{"compound": "BaSO3", "space_group": "P21/m", "method": "DFT (r2SCAN)", "5p orbital population per Ba atom (occupied states)": 6.0, "Ba 5p-band center vs. VBM (occupied states) [eV]": -11.08, "3p orbital population per S atom (occupied states)": 2.1, "S 3p-band center vs. VBM (occupied states) [eV]": -5.31, "2p orbital population per O atom (occupied states)": 5.0, "O 2p-band center vs. VBM (occupied states) [eV]": -3.38}
{"compound": "Cu₂AuSiSe₄", "space_group": "No. 121", "method": "DFT (r2SCAN)", "3d orbital population per Cu atom (occupied states)": 9.7, "centroid of the occupied Cu 3d PDOS (E_F = 0) [eV]": -2.07, "5d orbital population per Au atom (occupied states)": 9.7, "centroid of the occupied Au 5d PDOS (E_F = 0) [eV]": -3.53, "3p orbital population per Si atom (occupied states)": 2.3, "4p orbital population per Se atom (occupied states)": 4.6}
{"compound": "La₅Rh₂Ga", "space_group": "No. 140", "method": "DFT (r2SCAN)", "4s orbital population per Ga atom (occupied states)": 1.2, "centroid of the occupied Ga 4s PDOS (E_F = 0) [eV]": -5.81, "4p orbital population per Ga atom (occupied states)": 2.2, "centroid of the occupied Ga 4p PDOS (E_F = 0) [eV]": -1.13}
{"compound": "Sr₃ScBi₃", "space_group": "No. 12", "method": "r2SCAN+rVV10", "3d orbital population per Sc atom (occupied states)": 1.8, "Sc 3d-band center vs. VBM (occupied states) [eV]": -1.24, "6s orbital population per Bi atom (occupied states)": 1.8, "Bi 6s-band center vs. VBM (occupied states) [eV]": -9.95, "6p orbital population per Bi atom (occupied states)": 4.6, "Bi 6p-band center vs. VBM (occupied states) [eV]": -1.37}
{"compound": "Nb₁₂AuGa₃", "space_group": "No. 47", "method": "DFT (r2SCAN)", "4d orbital population per Nb atom (occupied states)": 4.3, "centroid of the occupied Nb 4d PDOS (E_F = 0) [eV]": -1.94, "5d orbital population per Au atom (occupied states)": 9.3, "centroid of the occupied Au 5d PDOS (E_F = 0) [eV]": -5.90, "4s orbital population per Ga atom (occupied states)": 1.0, "centroid of the occupied Ga 4s PDOS (E_F = 0) [eV]": -7.09}
{"compound": "Ti₂AsN", "space_group": "No. 160", "method": "DFT (r2SCAN)", "2p orbital population per N atom (occupied states)": 4.1, "centroid of the occupied N 2p PDOS (E_F = 0) [eV]": -5.43}
{"compound": "chalcopyrite NaPN₂", "space_group": "No. 122", "method": "DFT (r2SCAN)", "3p orbital population per P atom (occupied states)": 1.5, "P 3p-band center vs. VBM (occupied states) [eV]": -6.48, "2p orbital population per N atom (occupied states)": 4.5, "N 2p-band center vs. VBM (occupied states) [eV]": -2.82}
{"compound": "TaMnPt₁₄", "space_group": "No. 123", "method": "DFT (r2SCAN)", "5d orbital population per Ta atom (occupied states)": 3.7, "centroid of the occupied Ta 5d PDOS (E_F = 0) [eV]": -4.00, "3d orbital population per Mn atom (occupied states)": 5.5, "centroid of the occupied Mn 3d PDOS (E_F = 0) [eV]": -2.90, "5d orbital population per Pt atom (occupied states)": 8.9, "centroid of the occupied Pt 5d PDOS (E_F = 0) [eV]": -3.47}
{"compound": "InZr₃F₁₅", "space_group": "No. 167", "method": "DFT (r2SCAN)", "2p orbital population per F atom (occupied states)": 5.6, "F 2p-band center vs. VBM (occupied states) [eV]": -1.69}
{"compound": "YRuCuSi₂", "space_group": "No. 119", "method": "DFT (r2SCAN)", "3p orbital population per Si atom (occupied states)": 3.0, "centroid of the occupied Si 3p PDOS (E_F = 0) [eV]": -3.81}
{"compound": "BaAg₃Cd₂", "space_group": "No. 191", "method": "DFT (r2SCAN)", "5p orbital population per Ba atom (occupied states)": 6.0, "centroid of the occupied Ba 5p PDOS (E_F = 0) [eV]": -14.21, "4d orbital population per Ag atom (occupied states)": 9.9, "centroid of the occupied Ag 4d PDOS (E_F = 0) [eV]": -4.89, "4d orbital population per Cd atom (occupied states)": 10, "centroid of the occupied Cd 4d PDOS (E_F = 0) [eV]": -9.25}
{"compound": "C₉H₁₀O₂", "space_group": "No. 4", "method": "r2SCAN+rVV10", "2p orbital population per C atom (occupied states)": 2.8, "C 2p-band center vs. VBM (occupied states) [eV]": -4.24, "1s orbital population per H atom (occupied states)": 0.7, "H 1s-band center vs. VBM (occupied states) [eV]": -5.20, "2p orbital population per O atom (occupied states)": 4.7, "O 2p-band center vs. VBM (occupied states) [eV]": -4.31}